Simulation summary

rhombohedral Zn$_3$RuCdCa (space group R3m, rhombohedral) by vdW-DF-cx (remark: doubtful: it includes the strain energy of another functional's geometry) → energy of mixing ΔE$_{mix}$ (reference states: Ca$_2$RuZn$_3$ and Cd$_2$RuZn$_3$, both in space group R$\bar{3}$m) -68.80 meV/atom